{"compound": "L21 AlMnRh2", "method": "DFT (r2SCAN)", "net magnetic moment [μB per atom]": 0.0}
{"compound": "MgMnN2", "space_group": "R-3m", "method": "DFT (r2SCAN)", "net magnetic moment [μB per atom]": 0.0}
{"compound": "AgNbS2", "space_group": "R3m", "method": "r2SCAN+rVV10", "net magnetic moment [μB per atom]": 0.0}
{"compound": "Cu3O12Pd4Y", "space_group": "Im-3", "method": "r2SCAN+U", "net magnetic moment [μB per atom]": 0.2}
{"compound": "V2CoC2", "space_group": "I4/mmm", "method": "DFT (r2SCAN)", "net magnetic moment [μB per atom]": 0.0}
{"compound": "Fe2CuBe2Al", "space_group": "P4/mmm", "method": "DFT (r2SCAN)", "net magnetic moment [μB per atom]": 0.0}
{"compound": "CoFeGa", "space_group": "P3m1", "system": "constrained to the FeCoAl lattice", "method": "DFT (r2SCAN)", "net magnetic moment [μB per atom]": 1.1}
{"compound": "InO3V", "space_group": "P6_3mc", "method": "r2SCAN+U", "remark": "the magnetic order is undecided", "net magnetic moment [μB per atom]": 0.4}
{"compound": "BCoLaRh2", "space_group": "P4/mmm", "method": "DFT (r2SCAN)", "net magnetic moment [μB per atom]": 0.2}
{"compound": "IrSTh2", "space_group": "Cmcm", "method": "DFT (r2SCAN)", "net magnetic moment [μB per atom]": 0.0}
{"compound": "K2W7S16", "space_group": "Pc", "method": "r2SCAN+rVV10", "net magnetic moment [μB per atom]": 0.0}
{"compound": "CaF5Fe", "space_group": "P2_1/c", "method": "r2SCAN+U", "net magnetic moment [μB per atom]": 0.0}
{"compound": "CeLaO4Rb2", "space_group": "P2/m", "method": "r2SCAN+U", "net magnetic moment [μB per atom]": 0.0}
{"compound": "Ag5Br2Cl4", "space_group": "R-3m", "method": "rev-vdW-DF2", "net magnetic moment [μB per atom]": 0.0}
{"compound": "CoNi", "space_group": "Pnma", "system": "(100)-oriented surface, t_film = 8.5 Å", "method": "rev-vdW-DF2", "net magnetic moment [μB per atom]": 1.2}
{"compound": "Al6Eu2Ge6Sr", "space_group": "P-31m", "method": "DFT (r2SCAN)", "net magnetic moment [μB per atom]": 0.9}